{"compound": "TiCo₃Pt₅", "space_group": "No. 44", "method": "PBEsol+DMFT", "electronic specific heat coefficient [mJ/(mol K²)]": 88.434}